Formula  Symmetry  Case  Method  Remark  Result
orthorhombic Cs4ZnBi2  C2221  -  r2SCAN+rVV10  -  Cs 5p electron count per atom (filled states) 6.0; occupied Cs 5p band center relative to the valence band maximum -9.90 eV; Zn 3d electron count per atom (filled states) 10; occupied Zn 3d band center relative to the valence band maximum -7.03 eV; Bi 6s electron count per atom (filled states) 1.8; occupied Bi 6s band center relative to the valence band maximum -9.84 eV
sillenite-type bismuth silicon oxide  -  phosphorus dopant on a silicon site (P_Si)  r2SCAN with HSE06 band edges  -  (0/+) donor level above the valence band 3.60 eV; donor ionization energy (0/+) 0.01 eV
tetragonal NaTlCd2O4  I4/mmm  -  HSE06  -  calculated band gap 0.89 eV
orthorhombic Ca2Au3Ga4Al  C222  germanium dopant on a gallium site (Ge_Ga) (site 2 of 3), on 1 of 12 sublattice sites  r²SCAN  -  substitution energy 0.41 eV
tetragonal YbFe4Ge2  P42/mnm  -  r²SCAN  -  CIE L* 76; CIE a* 2; colour coordinate b* 5
tetragonal Ti3Pd2  P4/mmm  -  r²SCAN  -  elastic shear modulus 55.8 GPa; modulus of elasticity 149 GPa; Poisson's ratio 0.34; D_calc 7.49 g/cm3; bulk modulus B 151 GPa; universal elastic anisotropy (AU) 1.4
rhombohedral ordered SrSe0.75S0.25  R-3m  native selenium interstitial (Se_i)  r2SCAN+rVV10 with HSE06 band edges  further charges may be stable  (0/2+) transition level above the valence band 0.27 eV; (0/2+) transition level below the conduction band 2.82 eV
inverse spinel Mg2TiO4  Imma  -  r²SCAN  -  effective mass of holes in the a direction 2.7 m₀; hole effective mass along [001] 4.1 m₀; hole eff. mass (b direction) 7.6 m₀
SrFe12B6  R-3m  -  r²SCAN  -  volume per atom 10.8 Å^3/atom
Mg2NF(001) with a NdSe(100) overlayer  -  -  r2SCAN+rVV10  -  shortest distance across the interface 2.67 Å; dipole-induced potential shift at the interface 0.83 eV
orthorhombic MnCo4Ga3  Pmmm  -  r²SCAN  -  stiffness coefficient c11 221 GPa; stiffness coefficient c12 128 GPa; stiffness coefficient c13 139 GPa; stiffness coefficient c22 312 GPa; stiffness coefficient c23 70.4 GPa; stiffness coefficient c33 322 GPa
orthorhombic Co2NiGe3  P212121  -  r²SCAN  the magnetic order is undecided  net magnetization 0.00 μB/atom